PBEsol gives tetragonal Mn2RuZnC (P4/mmm, tetragonal) (remark: not the ground state) a unit cell volume of 57.21 Å³ and a number of atoms in the cell of 5.
PET-OMat-S (machine-learned potential) predicts that tetragonal YMn2Ga2 (I4/mmm, tetragonal) (remark: not the ground state) has a unit cell volume (10 atoms) of 172.5 Å³.
LDA predicts that tetragonal NbGa3 (I4/mmm, tetragonal) has a unit cell volume (Z = 2) of 121.2 Å³.
r2SCAN gives rhombohedral GdSc3(BO3)4 (R32, rhombohedral) a unit cell volume (hexagonal axes, Z = 3) of 652.2 Å³.
r2SCAN gives orthorhombic Y2AgGe (Amm2, orthorhombic) a unit cell volume of 193.3 Å³ and a number of atoms in the cell of 8.
PBEsol gives NiTiO3 (Pnma) a unit cell volume of 191.6 Å³ and a number of atoms in the cell of 20.
r2SCAN gives tetragonal TiCuGe2 (P4/nmm, tetragonal) a unit cell volume of 118.9 Å³, a number of formula units Z of 2 and a volume per atom of 14.86 Å³.
MACE-MPA-0+D3(BJ) (machine-learned potential) gives LiBaTiNbO6 (F-43m) a unit cell volume of 507.9 Å³, a number of formula units Z of 4 and a volume per atom of 12.70 Å³.
PET-MAD-S 1.6 (machine-learned potential) predicts that Zr3Si5Ge8 (Pmm2) has a unit cell volume (Z = 1) of 380.3 Å³.
AM05 predicts that rhombohedral In2Ga2AlSb5 (R3m, rhombohedral) has a unit cell volume (hexagonal axes, 30 atoms) of 941.3 Å³ and a volume per atom of 31.38 Å³.
MACE-MPA-0 (machine-learned potential) predicts that SrHfO3 (Cmcm) has a unit cell volume of 557.1 Å³, a number of atoms in the cell of 40 and a volume per atom of 13.93 Å³.
r2SCAN gives hexagonal CaHgIn10 (P6/mmm, hexagonal) a unit cell volume of 345.0 Å³ and a number of formula units Z of 1.